DFT results

Compound; Space group; Method; E_form [eV per atom]
AlInGaBSbAs3; Pm; r²SCAN; -0.18